Simulation summary

At the MACE-MPA-0 (machine-learned potential) level, TiSi$_{3}$C$_{4}$ [No. 160] shows a volume of the unit cell (hexagonal axes) of 269.3 Å³ and a number of atoms in the cell of 24.